First-principles data

## Ti₆Al₇ [R-3m, No. 166]
r²SCAN results
unit cell volume (hexagonal axes, Z = 3): 626.3 Å³
volume per atom: 16.06 Å³

## ordered HgS₀.₅Te₀.₅ [R-3m, No. 166]
GGA-PBEsol results
unit cell volume (hexagonal axes): 284.9 Å³
number of atoms in the cell: 12
volume per atom: 23.74 Å³

## Ba2AgCuTe2F2 [P-4m2]
r²SCAN results
unit cell volume (Z = 1): 192.9 Å³

## Hf₂S₃ [C2/m, No. 12]
GGA-PBEsol results
unit cell volume: 381.0 Å³
number of atoms in the cell: 20
volume per atom: 19.05 Å³

## InGa3Se2S2 [Pm]
SevenNet-0+D3(BJ) (machine-learned potential) results
unit cell volume: 393.6 Å³
number of formula units Z: 2
volume per atom: 24.60 Å³

## ordered Hf₀.₂₅Zr₀.₅Ti₀.₂₅S₂ [C222, No. 21]
SevenNet-l3i5 (machine-learned potential) results
unit cell volume (24 atoms): 565.9 Å³

## NaSrI₃ [R-3, No. 148]
r²SCAN results
unit cell volume (hexagonal axes, Z = 6): 1290 Å³

## SnSiGeO₆ [P1, No. 1]
rigid-ion Morse (force field) results
unit cell volume (9 atoms): 145.9 Å³

## Mn₃IrN [Pm-3m, No. 221]
GGA-PBEsol results
remark: doubtful
unit cell volume: 51.18 Å³
number of formula units Z: 1
volume per atom: 10.24 Å³

## HfTi₂VSi₄ [Pmmm, No. 47]
GGA-PBE results
unit cell volume: 119.7 Å³
number of formula units Z: 1

## zinc-blende AlSb
PET-OMAD-S (machine-learned potential) results
unit cell volume (Z = 4): 233.2 Å³
volume per atom: 29.15 Å³

## LiAuSb [P4/nmm, No. 129]
BLYP results
unit cell volume (Z = 2): 148.4 Å³
volume per atom: 24.73 Å³